Calculated properties

According to HSE12, BiFe2O8Sb (space group Immm) (remark: not the ground state) has a net magnetic moment of 10.00 μB per formula unit.

At the r2SCAN+rVV10 level, Se2S7 (space group P3121) shows a total spin moment of 0.00 μB per formula unit.

According to r2SCAN+rVV10, Fe3AlGe2 (space group Cmmm) (remark: another spin order may be lower) has a net moment of 5.88 μB/formula unit.

According to PBE, orthorhombic CaO3Ti (space group Pnma) has a total spin moment per formula unit of 0.00 μB.

At the r2SCAN level, CuLaOS (space group P4/nmm) shows a net magnetisation per formula unit of 0.00 μB.

At the PBEsol level, ScNiZnSn (space group F-43m) shows a magnetic moment per formula unit of 0.00 μB.

At the r2SCANh level, Sn7Ge15IrO44(AsO4) (space group P1) shows a magnetic moment of 0.00 μB per formula unit.

At the PBEsol level, Co2Fe3Ni (space group P-3m1) shows a total spin moment of 12.06 μB per formula unit.

At the PBEsol level, CoCu3Mo4Nb4Ti4 (space group P-43m) (remark: another spin order may be lower) shows a total magnetization of 1.04 μB per formula unit.

According to r2SCAN, O2Si (space group C2) has a total magnetic moment per formula unit of 0.00 μB.

According to r2SCAN, VAu5As (space group P4/mmm) (remark: not the ground state) has a net moment per formula unit of 2.91 μB.

According to LDA, Se6Ti2V (space group R-3) (remark: another spin order may be lower) has a magnetic moment per formula unit of 1.00 μB.

According to PBE, CrO2Pt (space group C2/m) has a net moment per formula unit of 0.00 μB.

According to PBE, B2Fe3Hf (space group P6/mmm) has a magnetic moment of 2.68 μB/formula unit.

At the r2SCAN level, MgSnTe4Ti (space group R3m) shows a total magnetic moment per formula unit of 0.34 μB.

At the r2SCAN level, Ga2MoSi (space group C2/c) shows a total spin moment per formula unit of 0.00 μB.

At the r2SCAN+rVV10 level, MnO2Sr (space group P3121) shows a total spin moment of 0.00 μB/formula unit.

According to r2SCAN+rVV10, LiTe3Th2 (space group R3m) has a total spin moment per formula unit of 0.00 μB.

According to RPBE, TlLiTi4O8 (space group F-43m) (remark: another spin order may be lower) has a net moment per formula unit of 1.03 μB.

At the PBE+U level, CoFeMg3O6 (space group R-3c) (remark: another spin order may be lower) shows a net magnetic moment of 5.00 μB per formula unit.

At the r2SCAN+U level, thortveitite-type Mn2O7P2 (space group C2/m) shows a magnetic moment of 0.00 μB/formula unit.

According to r2SCAN, Al8LiMn4 (space group I4/mmm) has a total magnetization of 10.60 μB per formula unit.

At the r2SCAN level, Ba3CaRu2O9 (space group P63/mmc) shows a magnetic moment of 0.00 μB per formula unit.

At the r2SCAN level, In12Sn3Zr5 (space group I4/m) shows a total magnetic moment of 0.00 μB per formula unit.

At the PBEsol level, full-Heusler AlMn2V (remark: doubtful) shows a total spin moment of 1.97 μB/formula unit.

At the r2SCAN+rVV10 level, AsAuK2S4 (space group P21/m) shows a magnetic moment per formula unit of 0.00 μB.

According to LDA, La4NiOS6 (space group P63mc) (remark: another spin order may be lower) has a total spin moment of 2.00 μB per formula unit.

According to LDA (VWN), CdCo2Fe (space group Fm-3m) (remark: another spin order may be lower) has a net moment per formula unit of 5.32 μB.

At the r2SCAN level, AsSc8Se7 (space group Fm-3m) shows a total magnetic moment of 0.00 μB/formula unit.

At the HISS level, BaNi2O7Sn2 (space group I4/mmm) (remark: not the ground state) shows a net moment of 4.00 μB/formula unit.

According to r2SCAN, Sr2(SO4)2·H2O (space group P3121) has a total magnetization of 0.00 μB per formula unit.

At the r2SCAN level, Cu4MgNb2Te8 (space group C2) shows a total magnetization of 0.00 μB per formula unit.